{"compound": "Ca3Si9B36C", "space_group": "R3m", "system": "holes", "method": "HSE06 + spin-orbit coupling", "Seebeck coefficient at 300 K (doping 1e+18 per cm³) [μV/K]": 573, "Seebeck coefficient at 300 K (doping 1e+19 per cm³) [μV/K]": 376, "Seebeck coefficient at 300 K (doping 1e+20 per cm³) [μV/K]": 187, "Seebeck coefficient at 300 K (doping 1e+21 per cm³) [μV/K]": 38}